[r2SCAN] LuAuOS (space group Cmme): cell volume V = 272.8 Å³, number of atoms in the cell = 16, volume per atom = 17.05 Å³
[r2SCAN] CdZnSe2 (space group P-4m2): cell volume V (4 atoms) = 102.2 Å³
[MACE-MPA-0 (machine-learned potential)] CsKTe (space group P42/mmc): unit cell volume (6 atoms) = 320.9 Å³, volume per atom = 53.48 Å³
[r2SCAN] Pb₂GaTaO₆ (space group R3): unit-cell volume (hexagonal axes, Z = 3) = 378.9 Å³
[EAM (force field)] TaPd (space group P4/nmm) (remark: doubtful: it relaxed to a cell whose proportions differ from the given one's by over 8%): volume of the unit cell (Z = 2) = 68.58 Å³
[PET-MAD-S 1.6 (machine-learned potential)] Lu₃AlC₂F₄ (space group Cm): volume of the unit cell = 266.8 Å³, number of formula units Z = 2, volume per atom = 13.34 Å³
[r2SCAN] Fe₂Pd₆Ag (space group C2/m): cell volume (Z = 2) = 264.9 Å³
[r2SCAN] Pd₂CuSn (space group I4/mmm): cell volume = 122.7 Å³, number of atoms in the cell = 8, volume per atom = 15.34 Å³
[r2SCAN+rVV10] T′-neodymium cuprate (space group I4/mmm): volume of the unit cell (Z = 2) = 189.3 Å³
[PBEsol+D3(BJ)] In6P2AsSb3 (space group P3m1): conventional cell volume (Z = 1) = 358.6 Å³
[vdW-DF] SnO (stannous oxide) (space group F-43m): cell volume (8 atoms) = 177.5 Å³
[HSEsol] TiNi₂ (space group Fd-3m): volume of the unit cell (24 atoms) = 284.4 Å³, volume per atom = 11.85 Å³